We ran r²SCAN on Au6GaSr (No. 166) and found that its Drude plasma energy ħΩ_p is 4.20 eV, its square root of the mean-square Fermi velocity is 8.35 ×10⁵ m/s, its product of resistivity and mean free path is 24.8 ×10⁻¹⁶ Ω m², its lowest Drude plasma frequency is 2.03 eV, its maximum plasma frequency is 4.94 eV and its resistivity × MFP along the best axis is 18.2 ×10⁻¹⁶ Ω m².

When Hf2InN (No. 160) is calculated with r²SCAN, the Drude plasma energy ħΩ_p is 4.09 eV, the square root of the mean-square Fermi velocity is 5.65 ×10⁵ m/s, the product of resistivity and mean free path is 17.2 ×10⁻¹⁶ Ω m², the lowest Drude plasma frequency is 3.14 eV, the maximum plasma frequency is 4.48 eV and the resistivity × MFP along the best axis is 15.3 ×10⁻¹⁶ Ω m².